{"compound": "K3LiZn2H8", "space_group": "P-3m1, #164", "method": "DFT (r2SCAN)", "effective hole mass parallel to the ab plane [m₀]": 2.5, "hole effective mass along [001] [m₀]": 0.83}